Calculated properties

Crystal, Space group, Theory, Result
tetragonal MoWSrBaO8, I-4, PET-OMat-S (machine-learned potential), unit cell volume (24 atoms) 394.4 Å³
tetragonal AgYS2, P-42_1m, r²SCAN+SOC, unit cell volume (8 atoms) 175.3 Å³; volume per atom 21.91 Å³
tetragonal RuSc2Mg3, P4/mmm, HSE06 hybrid DFT, unit cell volume (6 atoms) 127.3 Å³
cubic Bi2HgCs6, Fm-3m, r²SCAN+rVV10, unit cell volume (36 atoms) 1832 Å³
monoclinic Pd2Ni9B10, C2/m, r2SCAN meta-GGA, unit cell volume 712.3 Å³; number of formula units Z 4
chalcopyrite CuAlSe2, I-42d, HSE06 hybrid DFT, unit cell volume 349.8 Å³; number of atoms in the cell 16
orthorhombic HfTi2C3, Immm, GGA-PBEsol, unit cell volume (12 atoms) 128.6 Å³; volume per atom 10.71 Å³
tetragonal AlPt4, I4/m, GGA-PBE, unit cell volume 153.5 Å³; number of atoms in the cell 10
KRb5Cu2Br4, C2/m, PET-MAD-S 1.6 (machine-learned potential), unit cell volume 988.2 Å³; number of atoms in the cell 24
monoclinic Fe2SrCl8, C2/c, r²SCAN+U+rVV10, unit cell volume 1222 Å³; number of formula units Z 4
tetragonal ZnPt2Zr, P4/mmm, r2SCAN meta-GGA, unit cell volume (4 atoms) 65.36 Å³
Na2PdTe, Cmcm, r2SCAN meta-GGA, unit cell volume 389.4 Å³; number of formula units Z 4; volume per atom 24.34 Å³
SiGe, Cm, r2SCAN meta-GGA, unit cell volume 256.1 Å³; number of formula units Z 6; volume per atom 21.35 Å³
hexagonal AlGa3Y3Ge2, P-62m, r2SCAN meta-GGA, unit cell volume (Z = 1) 182.6 Å³
rhombohedral ZrNiO3, R-3, rigid-ion Morse (force field), "unit cell volume (hexagonal axes, Z = 6) 352.5 Å³; volume per atom 11.75 Å³"
Pb3Ge3Si2, R3m, GGA-PBEsol, unit cell volume (hexagonal axes) 644.9 Å³; number of formula units Z 3; volume per atom 26.87 Å³
monoclinic Sn2Mg2KRb3, Pm, r2SCAN meta-GGA, unit cell volume 338.6 Å³; number of atoms in the cell 8; volume per atom 42.32 Å³
monoclinic CoYCa, C2/m, r2SCAN meta-GGA, unit cell volume 328.6 Å³; number of atoms in the cell 12
tetragonal La4Mg6CaBa, I4/mmm, r2SCAN meta-GGA, unit cell volume 795.4 Å³; number of formula units Z 2
hexagonal pentatitanium trisilicide, P6_3/mcm, PBE+D3, unit cell volume 237.3 Å³; number of atoms in the cell 16
tetragonal Ti2HfPb3O9, P4mm, MACE-MPA-0 (machine-learned potential), unit cell volume 216.3 Å³; number of formula units Z 1
Ta2NbN3, P-62c, r²SCAN+SOC, unit cell volume 136.7 Å³; number of formula units Z 2; volume per atom 11.40 Å³
tetragonal URaRbO4, I4mm, r²SCAN+U, unit cell volume (Z = 2) 270.1 Å³; volume per atom 19.29 Å³
Mo3Si4O8S6, P-62m, r²SCAN+rVV10, unit cell volume 333.9 Å³; number of formula units Z 1